* (111) pyrite-type PdSb₂ surface, terminated by a half-occupied layer of Sb, with 3 Sb beneath and, on the other side, terminated by a half-occupied layer of Sb, with Sb beneath: DFT (r2SCAN) mean surface energy 0.85 J/m², mean tensile surface stress averaged over directions 0.6 N/m
* La₂NiSnO₆ (space group P4/mmm): DFT (PBEsol) (remark: doubtful) volume 12 Å³ per atom
* TlCuAlF₆ (space group C2): r²SCAN+U field gradient Vzz (Al) -0.43 ×10²¹ V/m², field gradient's asymmetry (Al) 0.56, quadrupole coupling size (Al) 1.54 MHz, highest NQR line (Al) 0.437 MHz
* SrIr2GaSi (space group P4/nmm): DFT (r2SCAN) mean Bader basin volume (Sr) 16.3 Å³, mean Bader basin volume (Ir) 24.2 Å³, mean Bader basin volume (Ga) 14.1 Å³, mean Bader basin volume (Si) 11.4 Å³